* cubic AgCu4Sr (No. 216): r2SCAN meta-GGA electron-phonon coupling constant λ 0.439, electrons' mean free path at 300 K 8.324 nm